Computed values

* monoclinic NaYNiWO₆ (P2₁): r²SCAN+U computed non-polar reference's band gap 3.54 eV
* orthorhombic Sr₂InGaS₅ (Cmc2₁): DFT (r2SCAN) computed non-polar reference's band gap 0.37 eV